Computed values

Q: What does r²SCAN with HSE06 band edges give for Mo on Bi's site in Bi10Mo3O24 (C2) (site 4c at 0.24 0.48 0.81) (remark: From another starting structure this defect rearranged the whole cell, so a lower form exists, its energies are upper limits, and its levels may be wrong)?
A: The number of unpaired electrons (q = +3) is 0.00, the number of unpaired electrons (q = +2) is 1 and the number of unpaired electrons (q = 0) is 3.

Task: estimate the r²SCAN result for Ta3BC2 (I4/mmm, no. 139).
Answer: reflectivity at 450 nm 35 %, reflectivity at 550 nm 38 %, reflectivity at 633 nm 34 % and reflectivity at 650 nm 34 %

Q: What does r²SCAN give for the (11-20) surface of BeZnS2 (Cm) (7.2 Å film)?
A: The E_surf is 0.5 J/m^2.

Q: What does r²SCAN give for Sc2HfN3 (Immm, no. 71)?
A: The D(E) averaged from about 0.2 eV below to about 0.2 eV above EF is 0.172 states/eV per atom, the isotropically averaged Drude plasma energy is 5.722 eV and the orientation-averaged ρλ product is 13.60 10⁻¹⁶ Ω m².

Task: estimate the r²SCAN+rVV10 result for CaSc4Sb5 (Immm, no. 71).
Answer: DOS at EF 0.22 per eV per atom

Task: estimate the r²SCAN+rVV10 result for ordered Rb0.5Na0.5ZnBr3 (C2/c, no. 15).
Answer: electron effective mass 0.42 mₑ

Task: estimate the PBE0 result for interstitial F next to interstitial H in monoclinic HfO2 (P21/c) (remark: F_i–H_i can rearrange into a lower defect; F_i can rearrange into a lower defect).
Answer: binding energy of the complex for F_{i}′ + H_{i}^• -> (F_{i}-H_{i})^× (positive = bound) 0.70 eV and binding energy of the complex for F_{i}′ + H_{i}′ -> (F_{i}-H_{i})′′ (positive = bound) -0.08 eV

Task: estimate the r²SCAN result for the (1 0 0) surface of banalsite (Na2BaAl4Si4O16) (Iba2, no. 45) (terminated by O (out of AlO3) over Si, AlO2 (out of AlO3) and 2 O, from the bulk band edges).
Answer: VBM depth below vacuum 8.4 eV

Task: estimate the r²SCAN+rVV10 result for ordered Cs0.5K1.5Se (Pmc21, no. 26).
Answer: average QTAIM atomic volume of Cs 39.7 Å3, average QTAIM atomic volume of K 23.7 Å3 and average QTAIM atomic volume of Se 51.2 Å3

Q: What does r²SCAN with HSE06 band edges give for Sb on Te's site in Ba4Nb2TeO12 (R3m)?
A: The free-to-bound emission linewidth at 300 K (electron capture in charge state 0) is 0.64 eV.

Task: estimate the optB88-vdW result for LaSc2Zn (P4/mmm) (remark: doubtful).
Answer: Fermi-surface average of vF 2.568 10⁵ m/s

Task: estimate the r²SCAN result for K2Cd2O3 (P21/c, no. 14).
Answer: average vibrational frequency of the potassium atoms 127 cm^-1, average vibrational frequency of the cadmium atoms 125 cm^-1 and average vibrational frequency of the oxygen atoms 325 cm^-1

Q: What does r²SCAN give for CaFe2Ga (Pmma, no. 51)?
A: The mean atomic volume is 18 Å³ per atom.

Q: What does HSE give for Pb2Lu2O5 (P4/mmm)?
A: The calculated band gap is 1.3 eV.

Q: What does r²SCAN give for ordered BaMg0.5Zn1.5 (Cmcm, no. 63)?
A: The C44 is 10.6 GPa, the C55 is 15.1 GPa and the C66 is 11.5 GPa.

Task: estimate the r²SCAN+rVV10 result for Ba2Hf3S8 (C2/m).
Answer: shear modulus μ 16.0 GPa, Young's modulus of elasticity 43.7 GPa, negative ratio of transverse to axial strain 0.37, density 5.07 g/cc, modulus of hydrostatic compression 54.2 GPa and universal anisotropy index A^U 4.7

Q: What does r²SCAN give for a (1 1 0)-oriented YTa2N4 surface (Cmcm, no. 63)?
A: The E_surf is 1.7 J/m^2.

Q: What does r²SCAN+D3(BJ) give for a (1 0 0)-oriented GaAs surface (P42/mnm, no. 136) (film 13.8 angstroms in thickness)?
A: The E_surf is 0.6 J/m^2.
In experiments on GaAs (zinc-blende, F-43m), the surface energy is 0.86 J/m² ((110) face).

Task: estimate the rev-vdW-DF2 result for CrFCl2 (Immm) (+1% biaxial strain in the (001) plane).
Answer: net magnetization 0.8 μB/atom

Task: estimate the r²SCAN result for Y2MnFeO6 (P21/c).
Answer: net magnetization 0.4 μB/atom

Q: What does GGA-PBEsol give for MnCo4Al2In (Pmmm, no. 47) (remark: without LO-TO splitting)?
A: The highest-frequency Γ mode without LO–TO splitting is 347 cm^-1.

Task: estimate the r²SCAN result for PtAu4 (I4/m, no. 87).
Answer: ρ × λ (worst axis) 10.7 ×10⁻¹⁶ Ω m²

Q: What does r²SCAN with HSE06 band edges give for Ge on the S site in Ag2BeGeS4 (I-4, no. 82)?
A: The (2+/1+) level relative to the valence band maximum is 0.39 eV, the (2+/1+) level's depth below the conduction band minimum is 2.27 eV, the (1+/0) level relative to the valence band maximum is 0.97 eV, the (1+/0) level's depth below the conduction band minimum is 1.69 eV, the (0/1−) level relative to the valence band maximum is 1.68 eV and the (0/1−) level's depth below the conduction band minimum is 0.98 eV.

Q: What does r²SCAN+rVV10 give for Cr2AlC(10-10) covered by Ni2B(211), lattice match 3?
A: The work per unit area to separate the interface into two free surfaces is 2.60 J/m^2, the shortest distance across the interface is 2.04 angstrom and the contact potential across the interface is 0.851 eV.